* Ru (R-3m): DFT (r2SCAN) avg. Bader charge (Ru) 0.00 e
* Y6MgIn5 (Cmmm), (001) surface, ending in half a plane of MgIn2 over 3 Y: DFT (r2SCAN) isotropic surface stress f (tensile positive) 0.8 N/m